WC predicts that wurtzite BP in P63mc has an effective mass of electrons of 0.34 m0. Experimentally, BP (zincblende, F-43m) has an electron mass of 0.67 m_e (300 K).
LDA gives ScGa2AlN4 in Cmmm (remark: doubtful: the gap is so narrow that the bands may be inverted) an effective mass of electrons of 0.20 m0.
LDA+SOC gives tetragonal ordered Ga0.5Al0.5P in #115 (remark: doubtful) an effective mass of electrons of 0.42 m0.
GFN1-xTB (tight binding) predicts that cubic ordered CuBr0.75Cl0.25 in #215 has an effective mass of electrons of 0.34 m0.